Q: What does PBEsol give for Cu8Al3 in C2/m?
A: The cell volume (Z = 2) is 264.7 Å³.

Q: What does r2SCAN give for Sr3Ta3Ni4 in R-3m?
A: The cell volume (hexagonal axes, 30 atoms) is 804.3 Å³.

Task: estimate the HSE06 result for CsKNaSb in P-3m1.
Answer: cell volume 337.2 Å³, number of atoms in the cell 8 and volume per atom 42.16 Å³

Task: estimate the r2SCAN result for Sc3AlN4 in P3m1.
Answer: cell volume (80 atoms) 893.6 Å³

Q: What does r2SCAN give for LuInF4 in C2/c?
A: The cell volume is 426.2 Å³, the number of atoms in the cell is 24 and the volume per atom is 17.76 Å³.

Task: estimate the r2SCAN result for Cs16W7O29 in P1.
Answer: cell volume (Z = 1) 1308 Å³

Task: estimate the r2SCAN result for CsBa2Pb3F11 in Cm.
Answer: cell volume 702.1 Å³, number of atoms in the cell 34 and volume per atom 20.65 Å³

Q: What does rMS-RPBEl give for InTi2C in R3m?
A: The cell volume (hexagonal axes, 12 atoms) is 181.9 Å³.

Q: What does r2SCAN+D3(BJ) give for Nb2TiC3 in C2/m?
A: The cell volume (24 atoms) is 258.5 Å³ and the volume per atom is 10.77 Å³.

Q: What does r2SCAN give for Ta2NbC3 in Amm2?
A: The cell volume is 138.4 Å³ and the number of atoms in the cell is 12.

Q: What does PET-OMat-S (machine-learned potential) give for Sn2Te in Cmcm?
A: The cell volume is 353.6 Å³, the number of atoms in the cell is 12 and the volume per atom is 29.47 Å³.

Task: estimate the r2SCAN result for Fe3MgSn2 in P6/mmm (remark: doubtful).
Answer: cell volume 108.0 Å³ and number of atoms in the cell 6